First-principles data

Na3Sc(BO3)2 (P2_1/c) was studied in r²SCAN, where its total magnetic moment equals 0.00 μB per formula unit. Within GGA-PBEsol, Li2Ni2B (P4/mbm) is found to have a total moment μ_tot of 0.00 μB per formula unit. stannite Cu2MnSnS4 (I-42m) was studied in MS2 (remark: other calculations of this phase find no net moment), where its total magnetic moment equals 4.98 μB per formula unit. Within r2SCAN+rVV10, Mg9Sb2Te6 (P-3m1) is found to have a net magnetic moment of 0.00 μB/formula unit. LaTiBN (P4/nmm) was studied in LDA, where its magnetic moment equals 0.00 μB per formula unit. SrAl6 (Cmmm) was studied in GGA-PBEsol, where its total magnetic moment equals 0.00 μB per formula unit. Na3Np2VSe6 (C2/m) was studied in r²SCAN, where its net moment per formula unit equals 10.00 μB. MgPt2Co (C2/m) was studied in rev-vdW-DF2 (remark: another spin order may be lower), where its net moment per formula unit equals 2.09 μB. Within r²SCAN, TiV2O3 (P4/mmm) is found to have a net moment of 0.00 μB/formula unit. Within r²SCAN, Ca2RuPtO6 (C2/m) (remark: doubtful; other calculations of this phase find no net moment) is found to have a total spin moment of 2.00 μB per formula unit. Within GGA-PBEsol, Fe2Co4ZnSi (R-3m) (remark: another spin order may be lower) is found to have a total magnetic moment per formula unit of 9.96 μB. Within r2SCAN+rVV10, Zr4RhAs (I422) is found to have a total magnetic moment of 0.00 μB per formula unit. TiNb4Sn2Si (I4/mcm) was studied in r²SCAN, where its magnetic moment equals 0.00 μB per formula unit. Within GGA-PBE, SnCoPF (P4/mmm) (remark: another spin order may be lower) is found to have a total spin moment of 2.03 μB per formula unit. Within HSE, La3InO6 (Cmc2_1) is found to have a total spin moment per formula unit of 0.00 μB. Within GGA-PBE, hexagonal LaBr3 is found to have a M_tot per f.u. of 0.00 Bohr magnetons. La2Ni2Si2C (C2/m) was studied in r²SCAN, where its net magnetic moment equals 0.00 μB per formula unit. MnZn3 (Pm-3m) was studied in GGA-PBE (remark: not the ground state), where its magnetic moment per formula unit equals 2.38 μB. BiCu3O2(SeO3)2Cl (Pmmn) was studied in r2SCAN0, where its magnetic moment per formula unit equals 3.0 μB. Within LDA, InGaO3 (Pnma) is found to have a M_tot per f.u. of 0.00 Bohr magnetons. Within PBE+U, V7BiO12 (Cm) (remark: another spin order may be lower) is found to have a M_tot per f.u. of 14.0 Bohr magnetons. Hf2VSe4Te2 (C2/m) was studied in r2SCAN+D3(BJ) (remark: another spin order may be lower), where its total magnetic moment equals 1.50 μB/formula unit. Mn3SiO5 (C2/m) was studied in r²SCAN, where its magnetic moment equals 0.00 μB per formula unit. Within r²SCAN, MnCo4GaAl4 (R-3m) is found to have a magnetic moment per formula unit of 0.97 μB.